DFT results

Compound, Space group, System, Theory, Remark, Result
D022 TaAl3, I4/mmm, "Re substituting for Ta, 1 in 9", r²SCAN+SOC, -, average DOS within approximately ±0.4 eV of the Fermi level 0.228 states/eV per atom
In7Mg2Ba3, "R-3m, rhombohedral", -, SOGGA, -, average DOS within approximately ±0.4 eV of the Fermi level 0.481 states/eV per atom
C4H9Sb7, "P2_1/m, monoclinic", -, r²SCAN+D4, "doubtful: the cells may differ in a second way, such as a distortion that only some of them made, so their differences needn't come from the stated change", average DOS within approximately ±0.4 eV of the Fermi level 0.136 states/eV per atom
Ga3Pu, "Pm-3m, cubic", -, HSE06, -, average DOS within approximately ±0.4 eV of the Fermi level 0.582 states/eV per atom
TaWMo2Ge4Si4, Imm2, -, r2SCAN, -, average DOS within approximately ±0.4 eV of the Fermi level 0.257 states/eV per atom; excess enthalpy over a mechanical mixture of Amm2 WMoGe2Si2 and Amm2 TaMoGe2Si2 3.298 meV/atom
Ni2Ta, "I4/mmm, tetragonal", -, TASK, -, average DOS within approximately ±0.4 eV of the Fermi level 0.387 states/eV per atom
Rh3V, "P6_3/mmc, hexagonal", -, LDA, -, average DOS within approximately ±0.4 eV of the Fermi level 0.767 states/eV per atom
MnTiTe4, "P-3m1, trigonal", "neutral vacancy on the manganese sublattice, 24-atom cell", r2SCAN, -, average DOS within approximately ±0.4 eV of the Fermi level 0.509 states/eV per atom; spin polarisation in the vicinity of the Fermi level 16.30 %; net spin magnetic moment per cell 6.51 μ_B; maximum local spin moment 3.385 μ_B
Ag7Pd2Ca3, "C2/m, monoclinic", "neutral vacancy on the palladium sublattice, 36-atom cell", PBEsol, -, average DOS within approximately ±0.4 eV of the Fermi level 0.408 states/eV per atom
ZnTi4N3, "P6_3/mmc, hexagonal", "bismuth dopant on a titanium site (6-fold site), 3.12% Bi", r2SCAN, -, average DOS within approximately ±0.4 eV of the Fermi level 0.456 states/eV per atom
ordered Sn0.5Ge0.25Si0.25, "Cm, monoclinic", "neutral vacancy on the germanium sublattice (next to 4 Sn), 24-atom cell", HSE06, -, average DOS within approximately ±0.4 eV of the Fermi level 0.156 states/eV per atom
Co2CuFeLa4Ge8, "Cm, monoclinic", -, PBEsol, -, average DOS within approximately ±0.4 eV of the Fermi level 0.587 states/eV per atom
Ge13C, "I-4m2, tetragonal", "neutral vacancy on the germanium sublattice (site 5 of 7), 28-atom cell", GFN1-xTB (tight binding), -, average DOS within approximately ±0.4 eV of the Fermi level 0.262 states/eV per atom
PdCuSn4, Fmmm, "neutral Pd-on-Cu antisite, 24-atom cell", HISS, -, average DOS within approximately ±0.4 eV of the Fermi level 0.330 states/eV per atom
Mg4Ba3O7, "Immm, orthorhombic", -, PBEsol, -, average DOS within approximately ±0.4 eV of the Fermi level 0.089 states/eV per atom
RhAu3, Pm-3m, -, MS2, -, average DOS within approximately ±0.4 eV of the Fermi level 0.977 states/eV per atom
Zr3SSe4Te, "P3m1, trigonal", "arsenic dopant on a sulfur site, 1 in 4", rVV10, "doubtful: the average over energy may be far from the value at the Fermi level itself, and can even change the other way", average DOS within approximately ±0.4 eV of the Fermi level 0.190 states/eV per atom
Rh6LaGe4, "P-6m2, hexagonal", -, LDA, -, average DOS within approximately ±0.4 eV of the Fermi level 0.420 states/eV per atom
Ni2AlSi2Ge, P21, -, PBEsol, -, average DOS within approximately ±0.4 eV of the Fermi level 0.222 states/eV per atom; excess enthalpy over a mechanical mixture of C2221 Ni2AlGe3 and C2221 Ni2AlSi3 4.926 meV/atom
Ni7PtPdFe3, "Pmmm, orthorhombic", -, HSE06, -, average DOS within approximately ±0.4 eV of the Fermi level 0.259 states/eV per atom; spin polarisation in the vicinity of the Fermi level -23.03 %; maximum local spin moment 3.631 μ_B
Hf6SiBi2, "P31m, trigonal", -, vdW-DF-C09, -, average DOS within approximately ±0.4 eV of the Fermi level 0.590 states/eV per atom
Pd3Sr2P3, "Immm, orthorhombic", -, r2SCAN, -, average DOS within approximately ±0.4 eV of the Fermi level 0.342 states/eV per atom
Ga3AlSbP2N, Pmm2, -, r2SCAN, -, average DOS within approximately ±0.4 eV of the Fermi level 0.071 states/eV per atom; maximum phonon frequency at Γ (simulation cell) 530.8 cm⁻¹; excess enthalpy over a mechanical mixture of Pmm2 Ga3AlSb3N and Pmm2 Ga3AlP3N 13.20 meV/atom
Mo3Ta, "Immm, orthorhombic", -, PBEsol, -, average DOS within approximately ±0.4 eV of the Fermi level 0.507 states/eV per atom
ordered Sc3In0.5Ga0.5, "P4/mmm, tetragonal", "lithium dopant on a gallium site, 1 in 4", r2SCAN, -, average DOS within approximately ±0.4 eV of the Fermi level 1.355 states/eV per atom
Fe4Bi2SO8, "Pm, monoclinic", close pair, PBEsol, "not the ground state; doubtful: the moment doesn't fit the electron count, so bands are partly filled on this k-mesh", average DOS within approximately ±0.4 eV of the Fermi level 0.624 states/eV per atom; spin polarisation in the vicinity of the Fermi level -54.12 %; net spin magnetic moment per cell 27.64 μ_B; maximum local spin moment 3.642 μ_B
Au8Ni4Ca, "C2/m, monoclinic", -, HSE06, -, average DOS within approximately ±0.4 eV of the Fermi level 0.391 states/eV per atom
Sc4AgGa2Al, R-3m, "neutral Al-on-Sc antisite (next to 1 Ag, 3 Al and 4 Ga), 32-atom cell", r2SCAN, -, average DOS within approximately ±0.4 eV of the Fermi level 0.638 states/eV per atom
Pt4IrMg5, "P4/mmm, tetragonal", "neutral magnesium-on-platinum antisite (next to 8 Mg and 6 Pt), 40-atom cell", HSE06, -, average DOS within approximately ±0.4 eV of the Fermi level 0.267 states/eV per atom
A15 trimolybdenum silicide, "Pm-3n, cubic", "nickel dopant on a molybdenum site, 1 in 24", r2SCAN, -, average DOS within approximately ±0.4 eV of the Fermi level 0.518 states/eV per atom
tetrataenite (FeNi), -, "tin dopant on a nickel site, 25% Sn", vdW-DF-C09, -, average DOS within approximately ±0.4 eV of the Fermi level 0.873 states/eV per atom; spin polarisation in the vicinity of the Fermi level -46.53 %; net spin magnetic moment per cell 11.46 μ_B; maximum local spin moment 2.516 μ_B
Pt3V2Se5Te5, "P1, triclinic", "neutral tellurium interstitial, 30-atom cell", HSE06+D3(BJ), -, average DOS within approximately ±0.4 eV of the Fermi level 0.163 states/eV per atom; spin polarisation in the vicinity of the Fermi level 1.38 %; net spin magnetic moment per cell 4.92 μ_B; maximum local spin moment 1.590 μ_B